{"formula": "RbPbAsO4", "sg": "Pnma", "xc": "r²SCAN+rVV10", "volume of the unit cell [Å³]": 471.5, "number of formula units Z": 4, "volume per atom [Å³]": 16.84}
{"formula": "In2B2As3Sb", "sg": "Cm", "xc": "PET-OMAD-S (machine-learned potential)", "volume of the unit cell [Å³]": 335.3, "number of formula units Z": 2}